{"compound": "In₅AlN₆", "space_group": "P31m, #157", "method": "GFN1-xTB (tight binding)", "unit cell volume [Å³]": 197.7, "number of formula units Z": 1}